Simulation summary

When monoclinic Hf2ON2 (P21/c) is calculated with r2SCAN, the E_hull is 94 meV per atom, the cohesive energy Ec is 7.40 eV atom⁻¹, the ρ_calc is 11.43 g/cm^3 and the energy of formation including the spin-orbit interaction is -2.371 eV atom⁻¹.